Computed values

Within SOGGA, K₄InBrCl₄ (space group Cm) (-2.4% biaxial strain parallel to (001)) (remark: doubtful) is found to have an effective mass of electrons of 0.59 m_e. As measured, unstrained AlPO4 (berlinite) has a refractive index of 1.529 (at 589 nm, single tabulated index). Within HSE06+BSE, cristobalite-type AlPO₄ (space group I4̄) (+2.25% uniaxial strain parallel to [100]) is found to have a binding energy of the first direct exciton of 1.567 eV and a refractive index at 589 nm including excitonic effects of 1.539. CuAu₃ (space group I4/mmm) was studied in r2SCAN, where its principal component of the electric field gradient at the copper site equals -0.09 ×10²¹ V/m², its asymmetry parameter of the electric field gradient at Cu equals 0.00, its modulus of the copper nuclear quadrupole coupling e²Qq/h equals 0.476 MHz and its highest zero-field quadrupole resonance frequency of the Cu nuclei equals 0.238 MHz. TlIn5S6 (space group P21/m) was studied in r²SCAN+rVV10, where its elastic constant C44 equals 23.6 GPa, its elastic constant C55 equals 12.8 GPa, its elastic constant C66 equals 24.1 GPa, its elastic constant C15 equals -6.3 GPa, its elastic constant C25 equals -1.3 GPa and its elastic constant C35 equals 0.4 GPa. Mg₂AgGaTe₄ (space group I4̄2m) was studied in LDA, where its lowest zone-center optical phonon frequency (negative if imaginary) equals 37.93 cm-1. Within r²SCAN+rVV10, Cs₂LaCuBr₆ (space group P3̄m1) is found to have a Cu–Br nearest-neighbor distance of 2.73 Å, a La–Br nearest-neighbor distance of 2.90 Å and a Cs–Br nearest-neighbor distance of 3.80 Å. The point defect V_Sn in amorphous O₆₀Sn₂₀Zn₂₀ was studied in HSE06 (remark: this method missed its lab check; a learned potential made the glass; often inside a band), where its σ[ε_vert(-3→-4) − E_VBM] over sites equals 0.51 eV. Electrons as charge carriers in NaGaCr₂O₈ (space group C2/m) was studied in r²SCAN + spin-orbit coupling, where its (PF/τ)_max (300 K) equals 12 ×10¹⁰ W/(m K² s), its (PF/τ)_max (600 K) equals 23 ×10¹⁰ W/(m K² s) and its (PF/τ)_max (900 K) equals 26 ×10¹⁰ W/(m K² s). A (1 1 0)-oriented surface of spodumene (LiAlSi₂O₆) was studied in r2SCAN, where its surface energy per unit area equals 0.95 J m-2. a film of fluorite CaF₂(110) on cubic TbNiSb(110) was studied in r²SCAN+rVV10, where its separation work equals 0.80 J m-2, its smallest cross-interface atomic separation equals 2.32 Å and its interfacial dipole equals -2.22 eV. Within r²SCAN+rVV10, MnAl₂Te₄ (space group I4̄2m) is found to have a vibrational free energy at 50 K of 28 meV/atom, a vibrational free energy at 100 K of 22 meV/atom, a vibrational free energy at 200 K of -1 meV/atom, a vibrational free energy at 298 K of -36 meV/atom, a vibrational free energy at 600 K of -185 meV/atom and a vibrational free energy at 1000 K of -441 meV/atom. Within LDA, LiBaBi(1 0 0) surface (space group P4/nmm) (14.9 Å slab) is found to have a theoretical direct band gap of 0.682 eV. W(110) deposited on NaF(001) (rock salt structure) was studied in r²SCAN+rVV10, where its interfacial distance equals 2.40 Å. TiMo₂Ru (space group I4/mmm) was studied in PET-MAD-S 1.6 (machine-learned potential), where its lowest zone-center optical phonon frequency (negative if imaginary) equals 136.2 cm-1. MgVFe4 (space group F-43m) was studied in r2SCAN, where its volume scaling exponent of the magnetic moment equals 0.90 and its hydrostatic bulk modulus equals 119 GPa. Within r2SCAN, a dilute Mg solute in Ba2Mn3Sb2O2 (space group I4/mmm) (remark: it replaces Mn; with a chemical potential of -0.07 eV for the replaced atom) is found to have a solution energy relative to the elemental solute of -1.52 eV.